Within r2SCAN, Ba2PuO5(OH) in P1 is found to have a hole mass along an axis tilted 14° from [1−10] of 2.7 m_e, a hole mass along an axis tilted 13° from [110] of 8.2 m_e and a mh* (10° from c*) of 23 m_e.
cadmium telluromolybdate (CdMoTeO6) in P-421m, #113 was studied in r²SCAN+rVV10, where its ab-plane hole mass equals 9.0 m_e and its mh* along c equals 1.8 m_e.
Within r²SCAN+rVV10, Ba2O8Te3 in C2/c, #15 is found to have a mh* along c of 10 m_e, a hole effective mass along b of 13 m_e and a hole effective mass perpendicular to the bc plane of 35 m_e.
AgBr4LiSn in Imma, #74 was studied in r²SCAN+rVV10, where its mh* along c equals 1.4 m_e, its hole mass along the a-axis equals 2.0 m_e and its hole effective mass along b equals 3.0 m_e.
CoMgO5P in P-1, #2 was studied in r²SCAN+U, where its hole effective mass at 2° from the c axis equals 0.50 m_e, its hole mass along an axis tilted 26° from [110] equals 2.1 m_e and its hole mass along an axis tilted 2° from [1−10] equals 10 m_e.
RbMnO2 in P-1 was studied in r²SCAN+U, where its mh* (5° from c*) equals 17 m_e.
BaF7V2 in P21/c, #14 was studied in r²SCAN+U, where its hole effective mass at 5 degrees from the crystallographic a direction equals 9.0 m_e, its hole effective mass along b equals 27 m_e and its mh* (5° from c*) equals 31 m_e.
ilmenite NaSbO3 in R-3 was studied in r2SCAN, where its ab-plane hole mass equals 9.2 m_e and its mh* along c equals 12 m_e.
Within r2SCAN, F6LiPdTl in P42nm, #102 is found to have an ab-plane hole mass of 14 m_e.
F6PdSe in R-3, #148 was studied in r2SCAN, where its ab-plane hole mass equals 1.7 m_e and its mh* along c equals 1.6 m_e.
Within r2SCAN, AlCu2GaSe4 in I-4, #82 is found to have an ab-plane hole mass of 0.96 m_e and a mh* along c of 0.62 m_e.
GdNaO4Ti in P4/nmm, #129 was studied in r2SCAN, where its ab-plane hole mass equals 2.5 m_e and its mh* along c equals 44 m_e.
CuF6KPd in P2, #3 was studied in r2SCAN, where its hole mass along the a-axis equals 6.7 m_e.
Within r²SCAN+rVV10, AgPb(BF4)F2 in P1 is found to have an effective hole mass along a direction 5 degrees from the crystallographic b axis of 2.5 m_e, a hole mass along an axis tilted 18° from [01−1] of 27 m_e and a hole effective mass at 8 degrees from the direction perpendicular to the bc plane of 38 m_e.
Within r2SCAN, Ba3BiO9Pu2 in P-3m1, #164 is found to have an ab-plane hole mass of 8.3 m_e and a mh* along c of 34 m_e.
CuF6Na2 in P21/c, #14 was studied in r2SCAN, where its hole effective mass along b equals 15 m_e and its hole mass along the a-axis equals 16 m_e.
Within r²SCAN+U, CoLiNa3O6Te in C2, #5 is found to have a hole effective mass along b of 6.0 m_e and a hole mass along the a-axis of 9.6 m_e.
Tl3Tm3NpS8 in R-3m was studied in r²SCAN+rVV10, where its ab-plane hole mass equals 0.75 m_e and its mh* along c equals 0.22 m_e.
Br5Ce2Cl in Pm, #6 was studied in r²SCAN+U, where its hole effective mass along b equals 11 m_e.
Within r²SCAN+rVV10, BaCd2P2 in P-3m1 is found to have an ab-plane hole mass of 0.34 m_e and a mh* along c of 0.70 m_e.
Within r2SCAN, BeCdP4Sn2 in I-4, #82 is found to have an ab-plane hole mass of 0.35 m_e and a mh* along c of 0.44 m_e.
Within r²SCAN+rVV10, MoO2Cl2·H2O in Pmn21 is found to have a mh* along c of 3.4 m_e, a hole mass along the a-axis of 3.5 m_e and a hole effective mass along b of 6.3 m_e.
Within r²SCAN+rVV10, Al2BrClS2 in Cm, #8 is found to have a hole effective mass along b of 0.52 m_e and a mh* along c of 8.3 m_e.
Ag2F4Zn in Pbam, #55 was studied in r2SCAN, where its hole mass along the a-axis equals 2.3 m_e, its mh* along c equals 6.3 m_e and its hole effective mass along b equals 25 m_e.
BrClOSr2 in C2/m, #12 was studied in r²SCAN+rVV10, where its hole effective mass along b equals 4.8 m_e and its mh* (7° from c*) equals 12 m_e.
Within r²SCAN+U, AlFeLi4O6 in C2, #5 is found to have a hole mass along an axis tilted 2° from [101] of 1.4 m_e, a hole effective mass along b of 3.4 m_e and a hole mass along an axis tilted 4° from [10−1] of 3.8 m_e.
C10H8O2 in P-1, #2 was studied in r²SCAN+rVV10, where its hole effective mass at 8 degrees from the crystallographic a direction equals 6.2 m_e, its hole mass along an axis tilted 13° from [1−1−1] equals 10 m_e and its mh* (20° from c*) equals 13 m_e.
beta-lithium hexafluorovanadate(III) was studied in r²SCAN+U, where its mh* along c equals 37 m_e.
BeO4Y2 in Pnma, #62 was studied in r2SCAN, where its mh* along c equals 1.4 m_e, its hole effective mass along b equals 5.0 m_e and its hole mass along the a-axis equals 5.1 m_e.
Within r2SCAN, LaO6Se2Tl in C2/c, #15 is found to have a hole effective mass at 2 degrees from the crystallographic a direction of 2.3 m_e, a hole effective mass along b of 3.1 m_e and a mh* (2° from c*) of 32 m_e.
Zn3AsP in P21/m was studied in r2SCAN, where its hole mass along an axis tilted 20° from [101] equals 0.11 m_e, its hole effective mass along b equals 0.63 m_e and its hole mass along an axis tilted 3° from [10−1] equals 1.2 m_e.
Within r²SCAN+rVV10, NPaPbS2 in P4/nmm, #129 is found to have an ab-plane hole mass of 0.88 m_e and a mh* along c of 3.7 m_e.